formula  symmetry  theory  field gradient Vzz at Al [10²¹ V/m²]  asymmetry η of the gradient at Al  quadrupole coupling of ²⁷Al [MHz]
Al2Ba3Si3  Cmcm  r2SCAN  0.70  0.24  2.48